First-principles data

crystal, symmetry, method, result
monoclinic Ga7BN8, Cm, DFT-r2SCAN, 2p orbital population per N atom (occupied states) 4.2; band center ε_2p − E_VBM of occupied N states -3.03 eV
PtAsTe4, C2/m, r2SCAN+rVV10, 5d orbital population per Pt atom (occupied states) 8.8; occupied Pt 5d band center relative to the Fermi level -4.19 eV; 4s orbital population per As atom (occupied states) 1.9; occupied As 4s band center relative to the Fermi level -10.98 eV; 4p orbital population per As atom (occupied states) 3.2; occupied As 4p band center relative to the Fermi level -4.29 eV
SrCaLaBiO6, Pc, DFT-r2SCAN, 6p orbital population per Bi atom (occupied states) 1.1; band center ε_6p − E_VBM of occupied Bi states -3.35 eV; 2p orbital population per O atom (occupied states) 5.1; band center ε_2p − E_VBM of occupied O states -1.26 eV
monoclinic Fe(PO4)F, C2/c, r2SCAN+U, 2p orbital population per F atom (occupied states) 5.7; occupied F 2p band center relative to the Fermi level -2.83 eV
monoclinic Ti2Te2S, P21/m, DFT-r2SCAN, 3p orbital population per S atom (occupied states) 4.6; occupied S 3p band center relative to the Fermi level -4.49 eV
hexagonal CaZrAu2Ga2, P-6m2, DFT-r2SCAN, 4p orbital population per Ga atom (occupied states) 2.7; occupied Ga 4p band center relative to the Fermi level -2.87 eV
Cs2Ga2P2S9, Pmn21, r2SCAN+rVV10, 3p orbital population per S atom (occupied states) 4.6; band center ε_3p − E_VBM of occupied S states -2.11 eV
monoclinic Cu3Zn3(AsO4)4, P21/c, r2SCAN+U, 4p orbital population per As atom (occupied states) 1.2; band center ε_4p − E_VBM of occupied As states -5.08 eV; 2p orbital population per O atom (occupied states) 5.1; band center ε_2p − E_VBM of occupied O states -2.99 eV
hexagonal La10Ga3Ge3, P-62m, DFT-r2SCAN, 5d orbital population per La atom (occupied states) 2.0; occupied La 5d band center relative to the Fermi level -1.46 eV; 4f orbital population per La atom (occupied states) 0.1; occupied La 4f band center relative to the Fermi level -0.95 eV; 4s orbital population per Ga atom (occupied states) 1.2; occupied Ga 4s band center relative to the Fermi level -5.64 eV
orthorhombic Ba8IrPd3, C222, DFT-r2SCAN, 5p orbital population per Ba atom (occupied states) 6.0; occupied Ba 5p band center relative to the Fermi level -14.06 eV; 5d orbital population per Ir atom (occupied states) 8.9; occupied Ir 5d band center relative to the Fermi level -1.76 eV; 4d orbital population per Pd atom (occupied states) 9.7; occupied Pd 4d band center relative to the Fermi level -2.70 eV
monoclinic YCI, C2/m, r2SCAN+rVV10, 4d orbital population per Y atom (occupied states) 1.9; 2p orbital population per C atom (occupied states) 3.1; 5p orbital population per I atom (occupied states) 5.3; occupied I 5p band center relative to the Fermi level -3.67 eV
monoclinic Zr8NbBi2, C2/m, DFT-r2SCAN, 4d orbital population per Zr atom (occupied states) 3.1; occupied Zr 4d band center relative to the Fermi level -1.33 eV; 4d orbital population per Nb atom (occupied states) 4.3; occupied Nb 4d band center relative to the Fermi level -1.21 eV; 6s orbital population per Bi atom (occupied states) 1.6; occupied Bi 6s band center relative to the Fermi level -11.72 eV
monoclinic K2TiOS2, C2/c, DFT-r2SCAN, 3p orbital population per S atom (occupied states) 5.0; band center ε_3p − E_VBM of occupied S states -1.74 eV
monoclinic Ca2TiRuO6, P21/c, DFT-r2SCAN, 3d orbital population per Ti atom (occupied states) 2.1; occupied Ti 3d band center relative to the Fermi level -5.03 eV; 4d orbital population per Ru atom (occupied states) 5.9; occupied Ru 4d band center relative to the Fermi level -4.30 eV; 2p orbital population per O atom (occupied states) 5.0; occupied O 2p band center relative to the Fermi level -4.37 eV
Ni7SiAs2P2, I4/mmm, DFT-r2SCAN, 3d orbital population per Ni atom (occupied states) 8.8; occupied Ni 3d band center relative to the Fermi level -2.56 eV; 3p orbital population per Si atom (occupied states) 3.1; occupied Si 3p band center relative to the Fermi level -5.27 eV; 4s orbital population per As atom (occupied states) 1.8; occupied As 4s band center relative to the Fermi level -11.16 eV
monoclinic CuSnF6, C2/c, r2SCAN+U, 2p orbital population per F atom (occupied states) 5.6; band center ε_2p − E_VBM of occupied F states -2.80 eV
orthorhombic Sm2Al3Ge4, Cmce, DFT-r2SCAN, 5d orbital population per Sm atom (occupied states) 2.2; occupied Sm 5d band center relative to the Fermi level -3.26 eV; 3p orbital population per Al atom (occupied states) 1.9; occupied Al 3p band center relative to the Fermi level -5.17 eV; 4s orbital population per Ge atom (occupied states) 1.3; occupied Ge 4s band center relative to the Fermi level -8.87 eV
tetragonal SrCu2GaAl, P4/nmm, DFT-r2SCAN, 3p orbital population per Al atom (occupied states) 2.7; occupied Al 3p band center relative to the Fermi level -2.26 eV
Sr2GeN2, P42/mbc, DFT-r2SCAN, 4s orbital population per Ge atom (occupied states) 1.3; occupied Ge 4s band center relative to the Fermi level -8.45 eV; 4p orbital population per Ge atom (occupied states) 2.0; occupied Ge 4p band center relative to the Fermi level -3.44 eV; 2p orbital population per N atom (occupied states) 4.5; occupied N 2p band center relative to the Fermi level -2.58 eV
C12H8CdI2N4O, P21, r2SCAN+rVV10, 4d orbital population per Cd atom (occupied states) 10; band center ε_4d − E_VBM of occupied Cd states -7.08 eV; 2p orbital population per C atom (occupied states) 2.6; band center ε_2p − E_VBM of occupied C states -5.46 eV; 2p orbital population per O atom (occupied states) 3.9; band center ε_2p − E_VBM of occupied O states -6.47 eV
orthorhombic La3NiCu3, Imm2, DFT-r2SCAN, 5d orbital population per La atom (occupied states) 2.3; occupied La 5d band center relative to the Fermi level -1.92 eV; 4f orbital population per La atom (occupied states) 0.2; occupied La 4f band center relative to the Fermi level -1.72 eV; 3d orbital population per Ni atom (occupied states) 8.9; occupied Ni 3d band center relative to the Fermi level -1.78 eV
NaCoGaF6, P-31c, r2SCAN+U, 3d orbital population per Co atom (occupied states) 7.1; band center ε_3d − E_VBM of occupied Co states -2.01 eV; 4s orbital population per Ga atom (occupied states) 0.4; band center ε_4s − E_VBM of occupied Ga states -6.87 eV; 4p orbital population per Ga atom (occupied states) 0.5; band center ε_4p − E_VBM of occupied Ga states -5.09 eV
Zr4Ni3Cu, Pmm2, DFT-r2SCAN, 4d orbital population per Zr atom (occupied states) 3.2; occupied Zr 4d band center relative to the Fermi level -2.20 eV; 3d orbital population per Ni atom (occupied states) 8.8; occupied Ni 3d band center relative to the Fermi level -2.43 eV; 3d orbital population per Cu atom (occupied states) 9.6; occupied Cu 3d band center relative to the Fermi level -3.89 eV
triclinic Ba2CuFe2F14, P-1, r2SCAN+U, 2p orbital population per F atom (occupied states) 5.6; band center ε_2p − E_VBM of occupied F states -2.71 eV